{"compound": "PbCd2Cl6", "space_group": "P-31m, no. 162", "method": "r2SCAN", "volume of the unit cell [Å³]": 247.1, "number of atoms in the cell": 9}
{"compound": "Pd5TeSe8", "space_group": "Cm, no. 8", "method": "r2SCAN", "cell volume [Å³]": 615.7, "number of atoms in the cell": 28, "volume per atom [Å³]": 21.99}
{"compound": "Sn6Si3C", "space_group": "I-4m2, no. 119", "method": "r2SCAN", "conventional cell volume [Å³]": 522.4, "number of formula units Z": 2, "volume per atom [Å³]": 26.12}
{"compound": "ScNbRu2", "space_group": "Fm-3m, no. 225", "method": "PBEsol", "volume of the unit cell [Å³]": 248.9, "number of atoms in the cell": 16}